Calculated properties

revTPSS predicts that SrMgF4 in P2_1, #4 has a unit cell volume (72 atoms) of 969.1 Å³ and a volume per atom of 13.46 Å³. DFT-HSE06 predicts that Cd2Zn2Se3Te in Pm has a cell volume V of 219.8 Å³, a number of formula units Z of 1 and a volume per atom of 27.47 Å³. PET-MAD-S 1.6 (machine-learned potential) predicts that Hf4GaSi in I422 has a unit cell volume (12 atoms) of 228.2 Å³ and a volume per atom of 19.02 Å³. PET-MAD-S 1.6 (machine-learned potential) predicts that Sn2NF4Cl in Pmmm, #47 has a unit cell volume (Z = 1) of 160.1 Å³. BEEF-vdW predicts that BaCa3P4As4 in Cm, #8 has a volume of the conventional unit cell of 581.3 Å³ and a number of formula units Z of 2. r2SCAN+rVV10 gives HfTi4Se10 in P-3m1, #164 a cell volume V of 340.5 Å³ and a number of formula units Z of 1. r2SCAN+U predicts that SrFe2O4 in Ima2, #46 has a volume of the unit cell of 400.1 Å³ and a number of formula units Z of 4. DFT-r2SCAN predicts that LaPt2Sn in P6_3/mmc, #194 has a conventional cell volume of 177.4 Å³, a number of atoms in the cell of 8 and a volume per atom of 22.18 Å³. r2SCAN+rVV10 gives SbSeI in Pnma, #62 a unit cell volume of 384.0 Å³ and a number of formula units Z of 4. DFT-HSE06 gives MgNi5Sn in P4/mmm a unit cell volume (Z = 1) of 93.18 Å³ and a volume per atom of 13.31 Å³. DFT-PBEsol gives W3CrO12 in P4/mmm a conventional cell volume of 213.1 Å³ and a number of atoms in the cell of 16. DFT-r2SCAN gives rock-salt CaTe in Fm-3m, #225 a unit cell volume (Z = 4) of 259.9 Å³.